DFT results

Crystal & Symmetry & Functional & Result \\
\hline
O$_{2}$Te & P2$_{1}$2$_{1}$2$_{1}$, No. 19 & PBEsol & volume of the conventional unit cell 179.2 Å³; number of atoms in the cell 12; volume per atom 14.93 Å³ \\
Br$_{2}$IZr & Ama2, No. 40 & rVV10 & volume of the conventional unit cell 531.6 Å³; number of atoms in the cell 16 \\
wurtzite SnC & P63mc & PBEsol & volume of the conventional unit cell 63.63 Å³; number of formula units Z 2; volume per atom 15.91 Å³ \\
La4PtSeTeS & Imma & PET-MAD-S 1.6 (machine-learned potential) & volume of the conventional unit cell (32 atoms) 932.9 Å³; volume per atom 29.15 Å³ \\
CN$_{2}$Nb$_{3}$ & Pmmn, No. 59 & PET-OMAD-S (machine-learned potential) & volume of the conventional unit cell (Z = 2) 128.7 Å³ \\
CoNb$_{2}$Ta$_{2}$ & I4/mmm, No. 139 & PET-OMat-S (machine-learned potential) & volume of the conventional unit cell 166.8 Å³; number of atoms in the cell 10 \\
CoPdZn$_{6}$ & P4/mmm, No. 123 & PET-MAD-S 1.6 (machine-learned potential) & volume of the conventional unit cell 105.3 Å³; number of atoms in the cell 8 \\
AlCsTe$_{2}$ & I$\bar{4}$2d, No. 122 & HSEsol & volume of the conventional unit cell 614.9 Å³; number of atoms in the cell 16 \\
hexagonal Gd2O2S & P-3m1 & MACE-MPA-0 (machine-learned potential) & volume of the conventional unit cell (5 atoms) 86.62 Å³; volume per atom 17.32 Å³ \\
Br$_{4}$LiNi & I$\bar{4}$, No. 82 & HSE06 & volume of the conventional unit cell 398.6 Å³; number of formula units Z 2; volume per atom 33.21 Å³ \\
Mg$_{2}$Pd$_{6}$ScY$_{3}$ & I4mm, No. 107 & r2SCAN & volume of the conventional unit cell 456.9 Å³; number of formula units Z 2 \\
As$_{6}$K$_{3}$La$_{5}$ & R3, No. 146 & r2SCAN+rVV10 & volume of the conventional unit cell (hexagonal axes) 1217 Å³; number of atoms in the cell 42; volume per atom 28.97 Å³ \\
F$_{8}$Mg$_{2}$NiZn & P$\bar{1}$, No. 2 & r2SCAN & volume of the conventional unit cell (Z = 1) 132.3 Å³ \\
Co$_{2}$SiSn & Imm2, No. 44 & PBE & volume of the conventional unit cell 357.1 Å³; number of formula units Z 6; volume per atom 14.88 Å³ \\
pyrite-type Bi$_{2}$Pt & - & r2SCAN & volume of the conventional unit cell (12 atoms) 310.3 Å³ \\
GeSSrTe & P2$_{1}$/m, No. 11 & r2SCAN & volume of the conventional unit cell (Z = 4) 448.8 Å³ \\
Na2ZnGeO4 & C2/m & MACE-MPA-0+D3(BJ) (machine-learned potential) & volume of the conventional unit cell 169.0 Å³; number of formula units Z 2 \\
C$_{16}$H$_{12}$N$_{2}$S & P$\bar{1}$, No. 2 & r2SCAN+rVV10 & volume of the conventional unit cell (62 atoms) 624.3 Å³ \\
CoNi$_{3}$Si$_{4}$ & R3, No. 146 & PBEsol & volume of the conventional unit cell (hexagonal axes) 262.1 Å³; number of atoms in the cell 24; volume per atom 10.92 Å³ \\
AsISrZn & R$\bar{3}$m, No. 166 & HSE06+D3(BJ) & volume of the conventional unit cell (hexagonal axes) 677.9 Å³; number of atoms in the cell 24; volume per atom 28.25 Å³ \\
AsIn$_{3}$P$_{2}$ & I$\bar{4}$m2, No. 119 & PBEsol & volume of the conventional unit cell 314.0 Å³; number of atoms in the cell 12; volume per atom 26.17 Å³ \\
Li2HfTeO6 & R3 & r2SCAN & volume of the conventional unit cell (hexagonal axes, 30 atoms) 318.0 Å³ \\
Bi$_{4}$P$_{2}$S$_{3}$ & P$\bar{3}$m1, No. 164 & r2SCAN+D3(BJ) & volume of the conventional unit cell 228.5 Å³; number of formula units Z 1 \\
Sn5SSe2Te2 & R3m & PBEsol & volume of the conventional unit cell (hexagonal axes) 825.6 Å³; number of formula units Z 3 \\